compound & symmetry & theory & remark & total magnetic moment [μB per formula unit] \\
\hline
ZnP$_{2}$ & Pna2$_{1}$ & r2SCANh & - & 0.00 \\
ilmenite-type ZnTiO$_{3}$ & - & r2SCAN+U+rVV10 & - & 0.00 \\
AgCd$_{2}$InS$_{4}$ & Pmn2$_{1}$ & r²SCAN & - & 0.00 \\
Ni$_{2}$B & I4/mcm & PBE & - & 0.00 \\
BaPt$_{2}$Ga$_{3}$ & Cmcm & r²SCAN & - & 0.00 \\
LaNiO$_{3}$ & R$\bar{3}$c & r2SCAN+U & - & 1.0 \\
AsCl5 & P4/nmm & r2SCAN+rVV10 & - & 0.00 \\
NaLiMoBr$_{6}$ & P$\bar{3}$1c & r2SCAN+U+rVV10 & - & 2.00 \\
defect pyrochlore TlNbO$_{3}$ & - & r2SCANh & - & 0.00 \\
VPt$_{2}$Al$_{3}$ & P$\bar{3}$m1 & r²SCAN & the magnetic order is undecided & 0.14 \\
LiFeSn$_{2}$O$_{6}$ & R3 & SCAN & another spin order may be lower & 5.0 \\
InMnF$_{3}$ & C2/m & HISS & not the ground state & 5.0 \\
PtP$_{2}$ & Pnnm & r²SCAN & - & 0.00 \\
Al$_{5}$BiP$_{4}$ & Cmc2$_{1}$ & r2SCAN+rVV10 & - & 0.00 \\
YMoB$_{3}$ & P2$_{1}$/m & r²SCAN & - & 0.00 \\
Cr$_{2}$Ni$_{9}$Ga & P4/mmm & r²SCAN & - & 3.46 \\
NaCoPtO$_{4}$ & Pnma & r²SCAN & - & 0.00 \\
Hf$_{8}$C$_{4}$N$_{3}$ & C2/m & r2SCAN+rVV10 & - & 0.00 \\
Ce$_{3}$FeSn & Pm$\bar{3}$m & MVS & another spin order may be lower & 2.23 \\
CePt$_{2}$Al$_{2}$ & P4/nmm & r²SCAN & - & 0.00 \\
Sm3Bi5O12 & P1 & HSE06 & 4f moments left out & 0.00 \\
alpha-Ti$_{2}$O$_{3}$ & - & vdW-DF-cx & - & 0.00 \\
Ca$_{2}$ThMoO$_{6}$ & P2$_{1}$ & r2SCAN+U & - & 2.0 \\
Sr$_{4}$CrO$_{6}$ & C2/c & PBE+U & another spin order may be lower & 2.00 \\